Calculated properties

r2SCAN+rVV10 run on TaTiSn2C4 (space group P3m1) finished: conventional cell volume (Z = 1) = 118.0 Å³
revPBE run on cubic perovskite SrTaO3 (space group Pm-3m) finished: conventional cell volume (5 atoms) = 68.14 Å³, volume per atom = 13.63 Å³